Computed values

According to SCAN, NiRu3Si8 (Pm-3m) has a volume of the unit cell (12 atoms) of 170.1 Å³.